{"compound": "BaGdO3", "space_group": "R-3c", "method": "r²SCAN", "width of the hyperbolic frequency range [eV]": 0.00, "mean interband ε″ (800–2500 nm)": 9.3}
{"compound": "TeSeO4", "space_group": "Cc", "method": "r²SCAN", "n_c": 1.853, "refractive index for light polarized along the b axis": 2.084, "n for E ∥ (θ = 56° from z, φ = 0° from x)": 2.289}
{"compound": "Zr4AlSnN2", "space_group": "P-6m2", "method": "r²SCAN", "bulk resistivity times mean free path along the axis where the product is largest [×10⁻¹⁶ Ω m²]": 25.9}
{"compound": "TiS2(0001)/SnS(100) heterostructure", "method": "r2SCAN+rVV10 with HSE06 band edges", "VBM of the film relative to the substrate [eV]": -0.185, "CBM of the film relative to the substrate [eV]": -0.800}
{"compound": "YScAg", "space_group": "I4mm", "method": "r²SCAN", "mean interband ε″ (800–2500 nm)": 27}
{"compound": "Be2PN3", "space_group": "Cmc21", "system": "at 10 GPa", "method": "r2SCAN+D3(BJ)", "lowest Γ-point phonon frequency excluding acoustic modes (imaginary reported as negative) [cm^-1]": 333.6, "average high-frequency dielectric constant": 4.325, "long-wavelength index of refraction (isotropic average)": 2.080}
{"compound": "LuIr2(100) on top of Nb3Al2C(100)", "method": "r2SCAN+rVV10", "interfacial work of separation [J/m2]": 4.46, "shortest interatomic distance across the interface [Å]": 2.02, "work function of the film minus that of the substrate [eV]": 0.88}
{"compound": "Rb6ZnFeO5", "space_group": "Cm", "method": "r2SCAN+U shifted to the HSE06 gap", "computed energy difference ΔE (absorption onset minus band gap) [eV]": 0.19, "direct optical absorption onset E_onset at 10 μm⁻¹ [eV]": 3.99, "linear absorption coefficient (direct transitions, 589 nm) [per μm]": 0.00, "ideal solar conversion efficiency of a 0.5 micron thick PV cell without phonon-assisted absorption [%]": 12.1}
{"compound": "C10H12Se4", "space_group": "P21/c", "method": "r2SCAN+rVV10", "computed E_gap [eV]": 3.11}
{"compound": "amorphous Ge–O (33.3 at.% Ge and 66.7 at.% O)", "system": "tungsten substitutional on germanium, mean over sites", "method": "HSE", "remark": "this method failed its lab check; a learned potential made the glass", "E(2+/+) - E_VBM [eV]": 2.83, "E_CBM - E(2+/+) [eV]": 2.40, "E(+/0) - E_VBM [eV]": 3.25, "E_CBM - E(+/0) [eV]": 1.98, "E(0/-) - E_VBM [eV]": 4.96}
{"compound": "Sc2Pt4AlSi3", "space_group": "P-4m2", "method": "r²SCAN", "compression modulus [GPa]": 173}
{"compound": "BaLa2FeS5", "space_group": "I4/mcm", "system": "(112) surface plane, top layer half a plane of Fe2S2, then S, from the bulk band edges", "method": "r²SCAN", "surface ionization energy [eV]": 4.46}